formula  space group  case  method  remark  result
NaBa3TaO6  R-3c  Ba vacancy (V_Ba), in the growth that favours it most  r2SCAN with HSE06 band edges  -  formation energy with Fermi level in mid gap 0.63 eV
MgCdTe2  Pmc21  Li at the Cd position (Li_Cd), in the growth that favours it most  r2SCAN+rVV10 with HSE06 band edges  further charges may be stable  formation energy with Fermi level in mid gap 0.17 eV
Mg4InSn4  I4/m  -  r2SCAN meta-GGA  -  permittivity at 633 nm (ε1) -31; permittivity at 633 nm (ε2) 20
Fe4Sb2O9 (010) surface  Pbam  -  r2SCAN meta-GGA  -  surface energy 0.65 J/m²
DyPtIn  P-62m  -  r2SCAN meta-GGA  -  states at the Fermi level per eV per atom of its element (Dy 5d) 1.03; states at the Fermi level per eV per atom of its element (Pt 5d) 0.25; states at the Fermi level per eV per atom of its element (In 5s) 0.028; states at the Fermi level per eV per atom of its element (In 5p) 0.85
Cd3CoCl8  R-3m  -  r2SCAN+U+rVV10  -  mean field temperature 2.1 K; Curie Weiss temperature -6.3 K; magnon bandwidth 0.72 meV; fastest magnon speed 0.57 km/s
K6O(SO4)2  Fm-3m  -  HSE06 hybrid DFT  -  calculated band gap 3.75 eV
LiSiON  Pca21  -  r2SCAN meta-GGA  -  electron mass (along c) 0.48 m_e; electron mass (along a) 0.52 m_e; electron mass (along b) 0.55 m_e
La3CuO6  P2/m  -  r2SCAN + spin-orbit coupling  -  valence spin splitting 0.00 meV; valence spin splitting coefficient α 0.00 eV Å; conduction spin splitting 0.00 meV; conduction spin splitting coefficient α 0.00 eV Å
SrMgSn2Se4  P2/m  -  r2SCAN + spin-orbit coupling  -  valence spin splitting 0.00 meV; valence spin splitting coefficient α 0.00 eV Å; conduction spin splitting 0.00 meV; conduction spin splitting coefficient α 0.00 eV Å
TlFeSe2  C2/m  -1% uniaxial strain along [010]  HSE03  not the ground state; doubtful  energy relative to the unstrained cell 0.687 meV/atom; uniaxial stress, positive in tension -0.787 GPa
K3TiBr6  P21/c  -  r2SCAN+U+rVV10  -  Curie temperature 0.89 K; mean field temperature 1.2 K; Curie Weiss temperature 1.2 K; magnon bandwidth 1.1 meV; spin wave stiffness 5.5 meV Å²; exchange stiffness 0.01 pJ/m
BaGd2S4  Pnma  -  r2SCAN+rVV10  -  Curie Weiss temperature -7.6 K
NaMo3S3  P63/m  -  r2SCAN meta-GGA  -  interband ε2 (0.5 eV) 0.00; interband ε2 (0.75 eV) 0.00; interband ε2 (1 eV) 0.01; interband ε2 (1.25 eV) 0.06; interband ε2 (1.5 eV) 2.5; interband ε2 (2 eV) 4.2
CaC2-type lutetium dicarbide  -  -  r2SCAN meta-GGA  -  resistivity rise at 300 K 0.39 % per K; resistivity at 77 K 2.2 μΩ cm; resistivity of 8nm wire along best of three axes at 300 K 17 μΩ cm; current weighted mean free path at 300 K 7.4 nm; Drude lifetime at 300 K 6.4 fs; electronic thermal conductivity by Wiedemann Franz at 300 K 53 W/(m K)
Ca3Si3O8(OH)2  P-1  conduction electrons  HSE06 + spin-orbit coupling  -  Seebeck coefficient at 300 K (doping 1e+18 per cm³) -397 μV/K; Seebeck coefficient at 300 K (doping 1e+19 per cm³) -207 μV/K; Seebeck coefficient at 300 K (doping 1e+20 per cm³) -65 μV/K
Nb4Rh5Bi5  I-4  -  r2SCAN meta-GGA  -  nearest neighbours (Nb–Rh) 2.57 Å; nearest neighbours (Rh–Bi) 2.68 Å
Pnma NaMgF3(010) on Fm-3m Mg2Ge(111)  -  -  r2SCAN+rVV10  -  work of separation 0.81 J/m²; shortest distance across 2.00 Å; interface dipole -1.66 eV
CaSn2O3  Pnma  2D form, 1 layer  HSE06+D3  -  calculated band gap 2.94 eV
Ge(SO3)2  P21/c  Al on Ge's site  r2SCAN with HSE06 band edges  further charges may be stable  transition level above valence band (0/-1) 2.18 eV; transition level below conduction band (0/-1) 2.89 eV
K2SiO2(NH2)2  P21/c  -  r2SCAN meta-GGA  -  bulk over shear modulus 1.61; longitudinal sound speed 4.97 km/s; transverse sound speed 2.90 km/s; mean sound speed 3.22 km/s; Debye temperature 426 K; minimum lattice thermal conductivity 1.2 W/(m K)
GdRh3  P63/mmc  -  r2SCAN meta-GGA  -  elastic constant (C11) 273 GPa; elastic constant (C12) 152 GPa; elastic constant (C13) 111 GPa; elastic constant (C33) 302 GPa; elastic constant (C44) 56.4 GPa
LaZnIn5  P4/mmm  (001) surface, ending in half a plane of Zn over 2 In  r2SCAN meta-GGA  -  surface energy 0.72 J/m²
ZrPt5Ga  P4/mmm  -  r2SCAN meta-GGA  -  elastic constant (C11) 315 GPa; elastic constant (C12) 174 GPa; elastic constant (C13) 161 GPa; elastic constant (C33) 290 GPa; elastic constant (C44) 95.3 GPa; elastic constant (C66) 124 GPa